r2SCAN gives Ni14CuGa [Amm2] an orbital-resolved DOS at EF for Ni 3d (eV⁻¹ per Ni atom) of 1.09, an orbital-resolved DOS at EF for Cu 3d (eV⁻¹ per Cu atom) of 0.19, an orbital-resolved DOS at EF for Ga 4s (eV⁻¹ per Ga atom) of 0.094 and an orbital-resolved DOS at EF for Ga 4p (eV⁻¹ per Ga atom) of 0.23.
r2SCAN gives Sr3Mg2Au4Ga2 [P-3m1] an orbital-resolved DOS at EF for Sr 4d (eV⁻¹ per Sr atom) of 0.48, an orbital-resolved DOS at EF for Au 5d (eV⁻¹ per Au atom) of 0.073, an orbital-resolved DOS at EF for Ga 4s (eV⁻¹ per Ga atom) of 0.047 and an orbital-resolved DOS at EF for Ga 4p (eV⁻¹ per Ga atom) of 1.19.
r2SCAN predicts that Nb4WMn5 [P4/mmm] has an orbital-resolved DOS at EF for Nb 4d (eV⁻¹ per Nb atom) of 0.27, an orbital-resolved DOS at EF for W 5d (eV⁻¹ per W atom) of 0.40 and an orbital-resolved DOS at EF for Mn 3d (eV⁻¹ per Mn atom) of 0.37.
r2SCAN predicts that WC-type VN [P-6m2] has an orbital-resolved DOS at EF for V 3d (eV⁻¹ per V atom) of 0.19 and an orbital-resolved DOS at EF for N 2p (eV⁻¹ per N atom) of 0.013.
r2SCAN gives CaNi4Sn12 [Im-3] an orbital-resolved DOS at EF for Ca 3d (eV⁻¹ per Ca atom) of 0.28, an orbital-resolved DOS at EF for Ni 3d (eV⁻¹ per Ni atom) of 0.26, an orbital-resolved DOS at EF for Sn 5s (eV⁻¹ per Sn atom) of 0.050 and an orbital-resolved DOS at EF for Sn 5p (eV⁻¹ per Sn atom) of 0.42.
r2SCAN predicts that Ba2Pd6SnSb [C2/m] has an orbital-resolved DOS at EF for Ba 5d (eV⁻¹ per Ba atom) of 0.23, an orbital-resolved DOS at EF for Pd 4d (eV⁻¹ per Pd atom) of 0.27, an orbital-resolved DOS at EF for Sn 5s (eV⁻¹ per Sn atom) of 0.020, an orbital-resolved DOS at EF for Sn 5p (eV⁻¹ per Sn atom) of 0.71, an orbital-resolved DOS at EF for Sb 5s (eV⁻¹ per Sb atom) of 0.043 and an orbital-resolved DOS at EF for Sb 5p (eV⁻¹ per Sb atom) of 0.64.
r2SCAN predicts that YNi4Pt [F-43m] has an orbital-resolved DOS at EF for Y 4d (eV⁻¹ per Y atom) of 0.44, an orbital-resolved DOS at EF for Ni 3d (eV⁻¹ per Ni atom) of 1.13 and an orbital-resolved DOS at EF for Pt 5d (eV⁻¹ per Pt atom) of 0.59.
r2SCAN predicts that Sc4CSb2N [P-3m1] has an orbital-resolved DOS at EF for Sc 3d (eV⁻¹ per Sc atom) of 0.75, an orbital-resolved DOS at EF for C 2p (eV⁻¹ per C atom) of 0.029, an orbital-resolved DOS at EF for Sb 5s (eV⁻¹ per Sb atom) of 0.017, an orbital-resolved DOS at EF for Sb 5p (eV⁻¹ per Sb atom) of 0.40 and an orbital-resolved DOS at EF for N 2p (eV⁻¹ per N atom) of 0.066.
r2SCAN gives Hf6RhZn5 [Immm] an orbital-resolved DOS at EF for Hf 5d (eV⁻¹ per Hf atom) of 0.67, an orbital-resolved DOS at EF for Rh 4d (eV⁻¹ per Rh atom) of 0.98 and an orbital-resolved DOS at EF for Zn 3d (eV⁻¹ per Zn atom) of 0.011.
r2SCAN gives PdPtCuZn [F-43m] an orbital-resolved DOS at EF for Pd 4d (eV⁻¹ per Pd atom) of 0.096, an orbital-resolved DOS at EF for Pt 5d (eV⁻¹ per Pt atom) of 0.11, an orbital-resolved DOS at EF for Cu 3d (eV⁻¹ per Cu atom) of 0.11 and an orbital-resolved DOS at EF for Zn 3d (eV⁻¹ per Zn atom) of 0.007.
r2SCAN predicts that ScZrNiRu [Pmmm] has an orbital-resolved DOS at EF for Sc 3d (eV⁻¹ per Sc atom) of 0.43, an orbital-resolved DOS at EF for Zr 4d (eV⁻¹ per Zr atom) of 0.66, an orbital-resolved DOS at EF for Ni 3d (eV⁻¹ per Ni atom) of 0.74 and an orbital-resolved DOS at EF for Ru 4d (eV⁻¹ per Ru atom) of 0.32.
r2SCAN gives Zr5Co2Bi2 [Cmce] an orbital-resolved DOS at EF for Zr 4d (eV⁻¹ per Zr atom) of 0.80, an orbital-resolved DOS at EF for Co 3d (eV⁻¹ per Co atom) of 0.51, an orbital-resolved DOS at EF for Bi 6s (eV⁻¹ per Bi atom) of 0.017 and an orbital-resolved DOS at EF for Bi 6p (eV⁻¹ per Bi atom) of 0.30.